{"compound": "hexagonal lanthanum bromide", "method": "revPBE", "conventional cell volume [Å³]": 275.8, "number of atoms in the cell": 8}
{"compound": "D022 tantalum trialuminide", "space_group": "I4/mmm, tetragonal", "method": "rSCAN", "conventional cell volume (8 atoms) [Å³]": 125.0}
{"compound": "Sc4Bi3S", "space_group": "Cmmm", "method": "BEEF-vdW", "conventional cell volume [Å³]": 406.3, "number of atoms in the cell": 16, "volume per atom [Å³]": 25.40}
{"compound": "Cu3Ti", "space_group": "Pm-3m, cubic", "method": "r2SCAN", "conventional cell volume (4 atoms) [Å³]": 52.38}